compound  space group  method  result
PdRbF3  No. 166  HSE06  unit cell volume (hexagonal axes) 1040 Å³; number of atoms in the cell 60; volume per atom 17.34 Å³
Ruddlesden–Popper antiperovskite Li7O2Br3  -  r²SCAN  unit cell volume 334.1 Å³; number of atoms in the cell 24; volume per atom 13.92 Å³
Ni9PtFe2  No. 123  SCAN  unit cell volume 131.8 Å³; number of atoms in the cell 12
Sr3AsBi  No. 221  PBE  unit cell volume (5 atoms) 203.5 Å³